With r²SCAN, we obtain for La2AlGe3 in Imm2 a volume of the conventional unit cell of 287.3 Å³, a number of atoms in the cell of 12 and a volume per atom of 23.94 Å³.
Calculations on Ta2Nb2Ru in I4/mmm with r2SCAN+rVV10 yield a volume of the conventional unit cell of 168.3 Å³ and a number of formula units Z of 2.
With HSE06, we obtain for Sr2H2Te in I4/mmm a cell volume (Z = 2) of 225.6 Å³ and a volume per atom of 22.56 Å³.
With rVV10, we obtain for AsOF in Pna2_1 (remark: doubtful: it relaxed to a cell whose proportions differ from the given one's by over 8%) a unit-cell volume of 198.6 Å³ and a number of atoms in the cell of 12.
Calculations on TiPtSe4 in P2/m with LDA yield a unit cell volume of 122.8 Å³ and a number of formula units Z of 1.
With PET-OMat-S (machine-learned potential), we obtain for Ti8Si in I4/mmm a cell volume (Z = 2) of 298.2 Å³.
Calculations on Mg2PtCu in P4/mmm with HSE06 yield a cell volume of 62.35 Å³ and a number of formula units Z of 1.
With PBE+D3(BJ), we obtain for SnSSe in C2/m a unit cell volume (Z = 4) of 290.6 Å³.